- 3R-TaS2: HSE hole mass in the heaviest direction 5.7 m_e, hole density of states mass 4.0 m_e, effective density of valence states at 300 K 2e+20 per cm³